Calculated properties

With r2SCAN meta-GGA, we obtain for IrCd3O6 (R-3, #148) a unit-cell volume (hexagonal axes) of 775.2 Å³ and a number of atoms in the cell of 60.

With r2SCAN meta-GGA, we obtain for Mo24GaSi7 (Im-3) a unit-cell volume (Z = 2) of 936.3 Å³ and a volume per atom of 14.63 Å³.

Calculations on cubic SrF2 (Fm-3m, #225) with DFT (PBEsol) yield a unit-cell volume (12 atoms) of 191.8 Å³ and a volume per atom of 15.99 Å³.

Calculations on Nb2SC MAX phase (P63/mmc) with DFT (PBEsol) yield a unit-cell volume (Z = 2) of 106.8 Å³ and a volume per atom of 13.35 Å³.

Calculations on MoFeO4 (P2/c, #13) with r2SCAN+U yield a unit-cell volume (12 atoms) of 133.3 Å³ and a volume per atom of 11.11 Å³.

Calculations on TiW2Nb3C3 (R3) with MACE-MPA-0 (machine-learned potential) yield a unit-cell volume (hexagonal axes, Z = 3) of 358.1 Å³.

With DFT (PBE), we obtain for CsCaYCl6 (P-31c) a unit-cell volume of 676.8 Å³ and a number of formula units Z of 2.

With PET-OMat-S (machine-learned potential), we obtain for In5PAs4 (I-4m2, #119) a unit-cell volume of 580.1 Å³, a number of atoms in the cell of 20 and a volume per atom of 29.00 Å³.